Computed values

* trigonal barium antimonate [P-31m, no. 162], holes in the valence band: r²SCAN with spin–orbit coupling maximum power factor per unit relaxation time (PF/τ) at room temperature 28 ×10¹⁰ W/(m K² s), maximum power factor per unit relaxation time (PF/τ) at 600 K 31 ×10¹⁰ W/(m K² s), maximum power factor per unit relaxation time (PF/τ) at 900 K 30 ×10¹⁰ W/(m K² s)
* BaIr4S8 [C2/m], holes: r²SCAN with spin–orbit coupling (remark: The undoped crystal's own electrons and holes change the coefficient by 10 μV/K or more up to 10¹⁹ per cm³ at 900 K, and the second set's often at heavier doping and lower temperature too. Those values hang on the gap, and on giving electrons and holes the same relaxation time. r2SCAN usually makes a gap too narrow. HSE06 gives these bands a gap of 1.61 eV) maximum power factor per unit relaxation time (PF/τ) at room temperature 9.2 ×10¹⁰ W/(m K² s), maximum power factor per unit relaxation time (PF/τ) at 600 K 13 ×10¹⁰ W/(m K² s), maximum power factor per unit relaxation time (PF/τ) at 900 K 18 ×10¹⁰ W/(m K² s)
* beta-calcium tetraborate, conduction electrons: r²SCAN with spin–orbit coupling maximum power factor per unit relaxation time (PF/τ) at room temperature 6.2 ×10¹⁰ W/(m K² s), maximum power factor per unit relaxation time (PF/τ) at 600 K 14 ×10¹⁰ W/(m K² s), maximum power factor per unit relaxation time (PF/τ) at 900 K 18 ×10¹⁰ W/(m K² s)
* orthorhombic zinc beryllium sulfide ZnBe2S3 [Fdd2, no. 43], conduction electrons: HSE06 with spin–orbit coupling peak τ-scaled power factor σS²/τ at room temperature under the constraint abs(S) ≥ 100 μV K⁻¹ 6.9 ×10¹⁰ W/(m K² s)
* GeS [P21/m], electrons: HSE06 with spin–orbit coupling maximum power factor per unit relaxation time (PF/τ) at room temperature 2.8 ×10¹⁰ W/(m K² s), maximum power factor per unit relaxation time (PF/τ) at 600 K 7.7 ×10¹⁰ W/(m K² s), maximum power factor per unit relaxation time (PF/τ) at 900 K 19 ×10¹⁰ W/(m K² s)
* beta-zirconium oxide phosphate, conduction electrons: HSE06 with spin–orbit coupling maximum power factor per unit relaxation time (PF/τ) at room temperature 19 ×10¹⁰ W/(m K² s), maximum power factor per unit relaxation time (PF/τ) at 600 K 27 ×10¹⁰ W/(m K² s), maximum power factor per unit relaxation time (PF/τ) at 900 K 27 ×10¹⁰ W/(m K² s)
* tetragonal rubidium platinum hydride Rb3PtH5 [P4/mbm, no. 127], holes in the valence band: r²SCAN with spin–orbit coupling maximum power factor per unit relaxation time (PF/τ) at room temperature 4.2 ×10¹⁰ W/(m K² s), maximum power factor per unit relaxation time (PF/τ) at 600 K 8.7 ×10¹⁰ W/(m K² s)
* cubic yttrium platinum antimonide [F-43m, no. 216], conduction electrons: HSE06 with spin–orbit coupling maximum power factor per unit relaxation time (PF/τ) at room temperature 24 ×10¹⁰ W/(m K² s), maximum power factor per unit relaxation time (PF/τ) at 600 K 66 ×10¹⁰ W/(m K² s), maximum power factor per unit relaxation time (PF/τ) at 900 K 120 ×10¹⁰ W/(m K² s)
* monoclinic potassium tetrafluoroscandate [C2/m, no. 12], holes in the valence band: HSE06 with spin–orbit coupling (remark: The holes are so heavy that they may hop rather than move in bands, which the calculation assumes) maximum power factor per unit relaxation time (PF/τ) at room temperature 7.2 ×10¹⁰ W/(m K² s), maximum power factor per unit relaxation time (PF/τ) at 600 K 7.0 ×10¹⁰ W/(m K² s), maximum power factor per unit relaxation time (PF/τ) at 900 K 6.3 ×10¹⁰ W/(m K² s)
* monoclinic Ba2MoO3F4 [Cc, no. 9], conduction electrons: r²SCAN with spin–orbit coupling maximum power factor per unit relaxation time (PF/τ) at room temperature 14 ×10¹⁰ W/(m K² s), maximum power factor per unit relaxation time (PF/τ) at 600 K 24 ×10¹⁰ W/(m K² s), maximum power factor per unit relaxation time (PF/τ) at 900 K 31 ×10¹⁰ W/(m K² s)
* tetragonal Mg2Cd3TeS4 [I-4m2, no. 119], holes in the valence band: r²SCAN with spin–orbit coupling maximum power factor per unit relaxation time (PF/τ) at room temperature 28 ×10¹⁰ W/(m K² s), maximum power factor per unit relaxation time (PF/τ) at 600 K 48 ×10¹⁰ W/(m K² s), maximum power factor per unit relaxation time (PF/τ) at 900 K 59 ×10¹⁰ W/(m K² s)
* rhombohedral CaGe(BO3)2 [R-3, no. 148], conduction electrons: HSE06 with spin–orbit coupling maximum power factor per unit relaxation time (PF/τ) at room temperature 8.0 ×10¹⁰ W/(m K² s), maximum power factor per unit relaxation time (PF/τ) at 600 K 20 ×10¹⁰ W/(m K² s), maximum power factor per unit relaxation time (PF/τ) at 900 K 30 ×10¹⁰ W/(m K² s)
* Sn2O3 [C2/m], electrons: r²SCAN with spin–orbit coupling peak τ-scaled power factor σS²/τ at room temperature under the constraint abs(S) ≥ 100 μV K⁻¹ 4.9 ×10¹⁰ W/(m K² s), peak τ-scaled power factor σS²/τ at 600 K under the constraint abs(S) ≥ 100 μV K⁻¹ 13 ×10¹⁰ W/(m K² s), peak τ-scaled power factor σS²/τ at 900 K under the constraint abs(S) ≥ 100 μV K⁻¹ 32 ×10¹⁰ W/(m K² s)
* β-vanadium pentoxide [P2_1/m, no. 11], holes in the valence band: HSE06 with spin–orbit coupling maximum power factor per unit relaxation time (PF/τ) at room temperature 14 ×10¹⁰ W/(m K² s), maximum power factor per unit relaxation time (PF/τ) at 600 K 24 ×10¹⁰ W/(m K² s), maximum power factor per unit relaxation time (PF/τ) at 900 K 27 ×10¹⁰ W/(m K² s)
* MgZn3S4 [P-43m], electrons: HSE06 with spin–orbit coupling maximum power factor per unit relaxation time (PF/τ) at room temperature 1.9 ×10¹⁰ W/(m K² s), maximum power factor per unit relaxation time (PF/τ) at 600 K 5.2 ×10¹⁰ W/(m K² s), maximum power factor per unit relaxation time (PF/τ) at 900 K 9.3 ×10¹⁰ W/(m K² s)
* orthorhombic KLaSi(CN2)4 [P2_12_12, no. 18], conduction electrons: r²SCAN with spin–orbit coupling maximum power factor per unit relaxation time (PF/τ) at room temperature 9.3 ×10¹⁰ W/(m K² s), maximum power factor per unit relaxation time (PF/τ) at 600 K 8.0 ×10¹⁰ W/(m K² s), maximum power factor per unit relaxation time (PF/τ) at 900 K 6.6 ×10¹⁰ W/(m K² s)
* tetragonal silver copper gallium selenide AgCuGa2Se4 [I-4, no. 82], conduction electrons: HSE06 with spin–orbit coupling maximum power factor per unit relaxation time (PF/τ) at room temperature 1.3 ×10¹⁰ W/(m K² s), maximum power factor per unit relaxation time (PF/τ) at 600 K 3.7 ×10¹⁰ W/(m K² s), maximum power factor per unit relaxation time (PF/τ) at 900 K 6.5 ×10¹⁰ W/(m K² s)
* tetragonal La2Zr2O5S2 [I4/mmm, no. 139], conduction electrons: HSE06 with spin–orbit coupling peak τ-scaled power factor σS²/τ at 600 K under the constraint abs(S) ≥ 100 μV K⁻¹ 9.7 ×10¹⁰ W/(m K² s), peak τ-scaled power factor σS²/τ at 900 K under the constraint abs(S) ≥ 100 μV K⁻¹ 17 ×10¹⁰ W/(m K² s)
* monoclinic Sr2(CN2)Cl2 [C2/m, no. 12], conduction electrons: HSE06 with spin–orbit coupling peak τ-scaled power factor σS²/τ at room temperature under the constraint abs(S) ≥ 100 μV K⁻¹ 2.9 ×10¹⁰ W/(m K² s), peak τ-scaled power factor σS²/τ at 600 K under the constraint abs(S) ≥ 100 μV K⁻¹ 8.0 ×10¹⁰ W/(m K² s), peak τ-scaled power factor σS²/τ at 900 K under the constraint abs(S) ≥ 100 μV K⁻¹ 19 ×10¹⁰ W/(m K² s)
* trigonal barium magnesium oxide BaMgO2 [P3_121, no. 152], conduction electrons: HSE06 with spin–orbit coupling maximum power factor per unit relaxation time (PF/τ) at room temperature 2.7 ×10¹⁰ W/(m K² s), maximum power factor per unit relaxation time (PF/τ) at 600 K 7.4 ×10¹⁰ W/(m K² s), maximum power factor per unit relaxation time (PF/τ) at 900 K 13 ×10¹⁰ W/(m K² s)
* tetragonal Ba2MgGe2O7 [P-42_1m, no. 113], conduction electrons: HSE06 with spin–orbit coupling maximum power factor per unit relaxation time (PF/τ) at room temperature 2.7 ×10¹⁰ W/(m K² s), maximum power factor per unit relaxation time (PF/τ) at 600 K 7.3 ×10¹⁰ W/(m K² s), maximum power factor per unit relaxation time (PF/τ) at 900 K 13 ×10¹⁰ W/(m K² s)
* monoclinic Au2AsP2 [C2/m, no. 12], holes in the valence band: r²SCAN with spin–orbit coupling (remark: The undoped crystal's own electrons and holes change the coefficient by 10 μV/K or more up to 10²⁰ per cm³ at 300 K, up to 10²⁰ at 600 K and up to 10²⁰ at 900 K, and the second set's often at heavier doping and lower temperature too. Those values, of which some even have their sign reversed, hang on the overlap, and on giving electrons and holes the same relaxation time. r2SCAN can close a real gap. HSE06 gives these bands no gap) peak τ-scaled power factor σS²/τ at 900 K under the constraint abs(S) ≥ 100 μV K⁻¹ 31 ×10¹⁰ W/(m K² s)
* monoclinic ZrAsO4 [Cm, no. 8], holes in the valence band: r²SCAN with spin–orbit coupling maximum power factor per unit relaxation time (PF/τ) at room temperature 13 ×10¹⁰ W/(m K² s), maximum power factor per unit relaxation time (PF/τ) at 600 K 17 ×10¹⁰ W/(m K² s), maximum power factor per unit relaxation time (PF/τ) at 900 K 18 ×10¹⁰ W/(m K² s)
* orthorhombic La3SiN4F [Pnma, no. 62], conduction electrons: HSE06 with spin–orbit coupling maximum power factor per unit relaxation time (PF/τ) at room temperature 4.7 ×10¹⁰ W/(m K² s), maximum power factor per unit relaxation time (PF/τ) at 600 K 13 ×10¹⁰ W/(m K² s), maximum power factor per unit relaxation time (PF/τ) at 900 K 21 ×10¹⁰ W/(m K² s)
* Ca4BiSbO [I4mm], holes: HSE06 with spin–orbit coupling maximum power factor per unit relaxation time (PF/τ) at room temperature 4.1 ×10¹⁰ W/(m K² s), maximum power factor per unit relaxation time (PF/τ) at 600 K 12 ×10¹⁰ W/(m K² s), maximum power factor per unit relaxation time (PF/τ) at 900 K 21 ×10¹⁰ W/(m K² s)
* pyrite-type osmium disulfide [Pa-3, no. 205], conduction electrons: r²SCAN with spin–orbit coupling (remark: The undoped crystal's own electrons and holes change the coefficient by 10 μV/K or more up to 10¹⁹ per cm³ at 300 K, up to 10¹⁹ at 600 K and up to 10²⁰ at 900 K, and the second set's often at heavier doping and lower temperature too. Those values hang on the gap, and on giving electrons and holes the same relaxation time. r2SCAN usually makes a gap too narrow. HSE06 gives these bands a gap of 0.67 eV) peak τ-scaled power factor σS²/τ at room temperature under the constraint abs(S) ≥ 100 μV K⁻¹ 1.8 ×10¹⁰ W/(m K² s)
* monoclinic indium monoselenide, conduction electrons: HSE06 with spin–orbit coupling maximum power factor per unit relaxation time (PF/τ) at room temperature 20 ×10¹⁰ W/(m K² s), maximum power factor per unit relaxation time (PF/τ) at 600 K 63 ×10¹⁰ W/(m K² s), maximum power factor per unit relaxation time (PF/τ) at 900 K 110 ×10¹⁰ W/(m K² s)
* Zn2Si2As3P [C2], electrons: r²SCAN with spin–orbit coupling peak τ-scaled power factor σS²/τ at 600 K under the constraint abs(S) ≥ 100 μV K⁻¹ 31 ×10¹⁰ W/(m K² s)
* monoclinic tantalum pentoxide [Cm, no. 8], holes in the valence band: HSE06 with spin–orbit coupling maximum power factor per unit relaxation time (PF/τ) at room temperature 15 ×10¹⁰ W/(m K² s), maximum power factor per unit relaxation time (PF/τ) at 600 K 24 ×10¹⁰ W/(m K² s), maximum power factor per unit relaxation time (PF/τ) at 900 K 28 ×10¹⁰ W/(m K² s)
* tetragonal barium strontium hafnium oxide BaSr2Hf2O7 [I4/mmm, no. 139], conduction electrons: HSE06 with spin–orbit coupling maximum power factor per unit relaxation time (PF/τ) at room temperature 5.5 ×10¹⁰ W/(m K² s), maximum power factor per unit relaxation time (PF/τ) at 600 K 12 ×10¹⁰ W/(m K² s), maximum power factor per unit relaxation time (PF/τ) at 900 K 23 ×10¹⁰ W/(m K² s)
* cristobalite-type phosphorus oxynitride [I2_12_12_1, no. 24], holes in the valence band: HSE06 with spin–orbit coupling maximum power factor per unit relaxation time (PF/τ) at room temperature 5.8 ×10¹⁰ W/(m K² s), maximum power factor per unit relaxation time (PF/τ) at 600 K 15 ×10¹⁰ W/(m K² s), maximum power factor per unit relaxation time (PF/τ) at 900 K 26 ×10¹⁰ W/(m K² s)
* rhombohedral calcium uranate, holes in the valence band: HSE06 with spin–orbit coupling maximum power factor per unit relaxation time (PF/τ) at room temperature 36 ×10¹⁰ W/(m K² s), maximum power factor per unit relaxation time (PF/τ) at 600 K 48 ×10¹⁰ W/(m K² s), maximum power factor per unit relaxation time (PF/τ) at 900 K 47 ×10¹⁰ W/(m K² s)